First-principles data

When Zr2InC MAX phase is calculated with DFT (PBEsol), the magnetic moment is 0.00 μB/formula unit.
We ran DFT-LDA on Mn3Cr5Fe3Si5 (R3m, #160) (remark: doubtful; another spin order may be lower) and found that its total spin moment is 1.05 μB/formula unit.
When Li4La3Sb4 (Immm, #71) is calculated with r2SCAN+rVV10, the magnetic moment is 0.00 μB/formula unit.
We ran vdW-DF2 on Y4MnRe5Ni2Si8 (I-42m, #121) (remark: another spin order may be lower) and found that its net moment per formula unit is 2.29 μB.
We ran optB88-vdW on Fe2Pt3 (R-3m, #166) (remark: another spin order may be lower) and found that its total spin moment is 5.80 μB per formula unit.
We ran r2SCAN meta-GGA on NiIr2Pt6 (Immm, #71) and found that its net moment per formula unit is 3.17 μB.
When KYPt7 (R-3m, #166) is calculated with r2SCAN meta-GGA, the total magnetic moment is 0.00 μB/formula unit.
We ran DFT (PBE) on Li2Pt (Fm-3m, #225) and found that its total spin moment per formula unit is 0.00 μB.